Calculated properties

* monoclinic CoKO<sub>4</sub>Ti in C2, no. 5: r²SCAN+rVV10 total spin moment 0.00 μB per formula unit
* A-site-ordered perovskite CdCu<sub>3</sub>Mn<sub>4</sub>O<sub>12</sub>: r2SCAN total spin moment 9.0 μB per formula unit
* orthorhombic CsFeO<sub>2</sub> in Ima2, no. 46: r²SCANh total spin moment 0.00 μB per formula unit
* Cr3COF3 in Imm2: r²SCAN+rVV10 (remark: the magnetic order is undecided) total spin moment 3.00 μB per formula unit
* monoclinic CoSi<sub>2</sub>Zr<sub>2</sub> in C2/m, no. 12: r2SCAN total spin moment 0.00 μB per formula unit
* monoclinic Bi<sub>2</sub>Cs<sub>2</sub>O<sub>12</sub>V<sub>2</sub>W in C2/c, no. 15: PBEsol total spin moment 0.00 μB per formula unit
* α-C<sub>2</sub>Ce: r2SCAN total spin moment 0.00 μB per formula unit
* Sr2Be3Al2O8 in Pmn21: r2SCAN total spin moment 0.00 μB per formula unit
* hexagonal Br<sub>2</sub>DyH in P6<sub>3</sub>/mmc, no. 194: LDA (remark: another spin order may be lower) total spin moment 5.0 μB per formula unit
* L12 Ni<sub>3</sub>Pt: HSE06 total spin moment 2.86 μB per formula unit
* trigonal BaSe<sub>3</sub>Sm<sub>2</sub> in P-3m1, no. 164: r2SCAN (remark: another spin order may be lower) total spin moment 11.87 μB per formula unit
* hexagonal Co<sub>2</sub>Ni<sub>15</sub>Sc<sub>2</sub> in P6<sub>3</sub>/mmc, no. 194: r2SCAN total spin moment 11.19 μB per formula unit
* filled skutterudite As<sub>12</sub>LaOs<sub>4</sub>: r2SCAN total spin moment 0.00 μB per formula unit
* trigonal Cu<sub>2</sub>P<sub>2</sub>TlY in P-3m1, no. 164: BEEF-vdW total spin moment 0.00 μB per formula unit
* SmVO4 in I41/a: r²SCAN-L (remark: other calculations of this phase find no net moment) total spin moment 5.00 μB per formula unit
* tetragonal CdF<sub>4</sub>Na<sub>4</sub>O in P4/nmm, no. 129: r2SCAN total spin moment 0.00 μB per formula unit
* hexagonal Si<sub>3</sub>Ti<sub>5</sub>: r2SCAN total spin moment 0.00 μB per formula unit
* monoclinic O<sub>8</sub>SnTi<sub>3</sub> in P2, no. 3: HSE06 total spin moment 0.00 μB per formula unit
* rhombohedral InO<sub>3</sub>Ti in R3c, no. 161: PBE (remark: another spin order may be lower) total spin moment 0.69 μB per formula unit
* orthorhombic Cl<sub>8</sub>CoLi<sub>5</sub> in Immm, no. 71: r²SCAN+U total spin moment 0.00 μB per formula unit
* cubic Ca<sub>3</sub>GeN in Pm-3m, no. 221: PBEsol total spin moment 0.00 μB per formula unit
* FeAl2B2 in P4/mbm: r2SCAN (remark: the magnetic order is undecided) total spin moment 0.00 μB per formula unit
* tetragonal Co<sub>8</sub>Ta<sub>2</sub>TiW in P-4m2, no. 115: PBEsol (remark: another spin order may be lower) total spin moment 2.24 μB per formula unit
* orthorhombic AlSn<sub>3</sub>V<sub>12</sub> in Pmmm, no. 47: r2SCAN total spin moment 0.00 μB per formula unit
* tetragonal Bi<sub>2</sub>C<sub>2</sub>O<sub>6</sub> in I-42m, no. 121: rev-vdW-DF2 total spin moment 0.00 μB per formula unit
* cubic Ag<sub>3</sub>P<sub>6</sub>Si<sub>3</sub>Sn<sub>2</sub> in I-43m, no. 217: r2SCAN total spin moment 0.00 μB per formula unit
* Zr6TiAl5 in Immm: r2SCAN total spin moment 0.00 μB per formula unit
* tetragonal CrO<sub>4</sub>Ti in I4<sub>1</sub>md, no. 109: r²SCAN+U total spin moment 2.00 μB per formula unit
* Rb2BaBr4 in I-42d: PBE total spin moment 0.00 μB per formula unit
* VS in P63/mmc: r2SCAN total spin moment 0.00 μB per formula unit
* monoclinic O<sub>13</sub>V<sub>6</sub> in C2/m, no. 12: LAK total spin moment 4.00 μB per formula unit
* Mg4CdSe5 in P3m1: r²SCAN+rVV10 total spin moment 0.00 μB per formula unit